First-principles data

Within HISS, Cs2ZnSn3Se8 (space group P2_12_12_1) (at the r2SCAN+rVV10 geometry) is found to have a theoretical energy gap of 2.35 eV. As measured, it has a band gap of 2.12 eV (orthorhombic). Within DFT-r2SCAN, K3Y2ScO6 (space group C2/m) is found to have an average Bader volume of K of 18.0 Å³, an average Bader volume of Y of 12.6 Å³, an average Bader volume of Sc of 8.8 Å³ and an average Bader volume of O of 15.8 Å³. Mn2HfWO8 (space group Cmmm) was studied in r²SCAN+U, where its B/G equals 1.99, its compressional wave velocity equals 6.10 km/s, its transverse speed of sound equals 3.35 km/s, its Debye-averaged speed of sound equals 3.73 km/s, its TD equals 492 K and its theoretical minimum κL equals 1.4 W/(m K). Na2SrS2 (space group P-3m1) was studied in DFT-PBEsol, where its lowest optical phonon frequency at Γ (imaginary shown as negative) equals 124.3 cm⁻¹, its average κL at 300 K equals 3.454 W/(m K), its lattice thermal conductivity perpendicular to the c axis at 300 K equals 3.697 W/(m K), its c-axis lattice thermal conductivity at 300 K equals 2.966 W/(m K), its lattice thermal conductivity (κxx + κyy + κzz)/3 at 300 K with one isotope per element equals 3.462 W/(m K) and its average electronic part of the relative permittivity equals 4.074. A dilute Al solute in alpha-WB (space group I41/amd) was studied in DFT-r2SCAN (remark: it replaces W; with a chemical potential of -0.41 eV for the replaced atom), where its solution energy relative to the elemental solute equals 0.43 eV. CdBiSbTe (space group R3m) (using the CdInSbTe cell parameters) was studied in DFT-PBEsol (remark: without LO-TO splitting), where its top zone-centre optical mode equals 180 cm⁻¹. Within r²SCAN+rVV10, Laves phase CsBi2 is found to have an ε2^inter(3 eV) of 2.0 and an ε2^inter(5 eV) of 4.8. Pr2ZnSn4 (space group Pnma) was studied in the free ion's multiplets, where its theoretical free-ion effective moment per f ion at 300 K equals 3.6 μ_B. Within r²SCAN+rVV10, Zn2GaF8 (space group P-1) is found to have a magnitude of CQ(Ga) of 19.3 MHz and a highest pure quadrupole resonance frequency of gallium of 9.64 MHz. Within DFT-r2SCAN, SrCaSiS4 (space group Ama2) is found to have a Bader partial charge averaged over Sr sites of 1.56 e, a Bader partial charge averaged over Ca sites of 1.55 e, a Bader partial charge averaged over Si sites of 2.69 e and a Bader partial charge averaged over S sites of -1.45 e. Within DFT-r2SCAN, MgZn3S4 (space group I-42m) is found to have a G-modulus of 30.5 GPa, a Young's modulus E of 80.4 GPa, a Poisson's ratio of 0.32, a D_calc of 3.56 g cm⁻³, a bulk modulus of 73.3 GPa and a universal elastic anisotropy index of 0.94. Co3TlAl2 (space group P4/mmm) was studied in DFT (LDA), where its theoretical energy gap equals 0.00 eV. 2H-VTe2 (space group P63/mmc) was studied in r²SCAN+D4, where its formation energy per atom equals -0.42 eV per atom. Within DFT-r2SCAN, HoNiSn (space group P-62m) is found to have a Ho 5d PDOS per atom integrated over occupied states of 2.3, a normalized first moment of the occupied Ho 5d projected density of states about EF of -2.41 eV, a Ni 3d PDOS per atom integrated over occupied states of 8.9, a normalized first moment of the occupied Ni 3d projected density of states about EF of -1.86 eV, a Sn 5s PDOS per atom integrated over occupied states of 1.3 and a normalized first moment of the occupied Sn 5s projected density of states about EF of -7.94 eV. Hf3CS3 (space group P2_1/m) was studied in DFT-r2SCAN, where its nearest-neighbour bond length d(Hf–C) equals 2.27 Å and its nearest-neighbour bond length d(Hf–S) equals 2.49 Å. Within DFT-r2SCAN, ZrIrSi (space group P-62m) (remark: metallic, and in good metals electrons carry most of the heat) is found to have a B/G of 1.88, a compressional wave velocity of 5.92 km/s, a transverse speed of sound of 3.30 km/s, a Debye-averaged speed of sound of 3.68 km/s, a TD of 435 K and a theoretical minimum κL of 1.1 W/(m K). Within DFT-r2SCAN, Ti5Ni3 (space group I4/mcm) is found to have a density of states at the Fermi level of 1.27 per eV per atom. Rb3KVCl6 (space group R-3c) was studied in r²SCAN+U+rVV10, where its magnetic moment per atom equals 0.00 μB per atom. K2SrP2O6 (space group C2/m) was studied in DFT-r2SCAN, where its average Bader volume of K equals 19.5 Å³, its average Bader volume of Sr equals 17.0 Å³, its average Bader volume of P equals 5.5 Å³ and its average Bader volume of O equals 17.9 Å³. Within DFT-r2SCAN, Ru on amorphous Al2O3 (remark: a learned potential made the glass; this method failed a lab check: effective work function on HfO₂) is found to have a gate electrode EWF of 4.54 eV. Td-TaIrTe4(001) deposited on tetragonal AlGaAs2(100) [zincblende (110)] was studied in r²SCAN+rVV10 with HSE06 band edges (remark: this method failed a lab check: a barrier's change between two metals on one substrate), where its n-type Schottky barrier equals 0.85 eV and its p-type Schottky barrier equals 0.90 eV. Within DFT-r2SCAN, Sc4Y3N7 (space group Immm) is found to have a mh* (harmonic average over directions) of 0.367 m_0. Within DFT-r2SCAN, FeB-type YNi is found to have an average vacancy-set energy of 1.67 eV. amorphous As–Te–Se (45 at.% As, 29 at.% Te and 26 at.% Se) was studied in r²SCAN+rVV10 (remark: a learned potential made the glass; this method failed its lab check; its conductivities tend to be low), where its diffuson thermal conductivity (Allen-Feldman) at 300 K equals 0.134 W/(m K) and its heat diffusivity at 300 K equals 0.103 mm²/s.